At the r²SCAN+rVV10 level, the interchange of one Ge atom and one In atom in InGeSe3 (P-31m, trigonal) (charge: 0) shows an energy to exchange two nearby atoms of 1.88 eV.
At the r²SCAN+rVV10 level, melt-quenched amorphous Zr0.58Hf0.27La0.15O1.925 (remark: a learned potential made the glass) shows a density of 6.69 g/cm³.
At the r2SCAN meta-GGA level, Mn4BC (P4/mbm) shows a volume of 8.4 Å³ per atom.
According to r2SCAN meta-GGA, ThOs4As12 (Im-3) has a vibrational free energy (50 K) of 34 meV/atom, a vibrational free energy (100 K) of 31 meV/atom, a vibrational free energy (200 K) of 15 meV/atom, a vibrational free energy (298 K) of -12 meV/atom, a vibrational free energy (600 K) of -138 meV/atom and a vibrational free energy (1000 K) of -363 meV/atom.
According to r²SCAN+rVV10, cubic NdSe(100) deposited on cubic LaSe(100) has a work of separation of 1.56 J/m², a shortest distance across of 2.98 Å and a contact potential of 0.226 eV.
According to r2SCAN meta-GGA, In2Zn3PdZr2 (P-4m2, tetragonal) (in the unit cell of Zr2PdCu3In2) has a resistivity from phonons at 300 K (in the basal plane) of 81.27 μΩ cm, a resistivity from phonons at 300 K (along c) of 81.23 μΩ cm, an electron-phonon coupling constant λ of 0.851 and an electrons' mean free path at 300 K of 2.807 nm.
According to r²SCAN+rVV10, BiPtBa2N (P4/mmm, tetragonal) has a reflectance (450 nm) of 37 %, a reflectance (550 nm) of 47 %, a reflectance (633 nm) of 46 % and a reflectance (650 nm) of 46 %.
According to r2SCAN meta-GGA, Ir2CrNb (P4/mmm, tetragonal) has a formation energy of -0.47 eV per atom.
According to r²SCAN+rVV10 shifted to the HSE06 gap, C10H9Cl2HgN3 (P-1, triclinic) has an onset of direct absorption at 1 per μm of 3.63 eV, a calculated onset above band gap of 0.17 eV, an onset of direct absorption at 10 per μm of 3.77 eV, a direct absorption at 589 nm of 0.00 per μm and an efficiency of an ideal solar cell 0.5 μm thick by direct absorption of 0.7 %.
According to HSE06 hybrid DFT, AgLaPbS2Se (Cmcm, orthorhombic) has a calculated band gap of 2.27 eV.
According to r²SCAN+U+rVV10, CsLiMoBr6 (C2) has a mean Bader basin volume (Cs) of 39.4 Å³, a mean Bader basin volume (Li) of 3.7 Å³, a mean Bader basin volume (Mo) of 13.8 Å³ and a mean Bader basin volume (Br) of 38.1 Å³.
According to r²SCAN+rVV10, In7AlSb8 (F-43m) has a mean Bader basin volume (In) of 27.3 Å³, a mean Bader basin volume (Al) of 11.4 Å³ and a mean Bader basin volume (Sb) of 42.5 Å³.